## SbI3/GeBi2Te4 van der Waals heterostructure
r²SCAN+rVV10 results
interlayer binding energy: 11.34 meV/Å²
interlayer distance: 3.655 Å

## WTeSe/PtS2 van der Waals heterostructure
r²SCAN+rVV10 results
interlayer binding energy: 16.12 meV/Å²
interlayer distance: 3.412 Å
dipole-induced potential step at the interface: -0.06 eV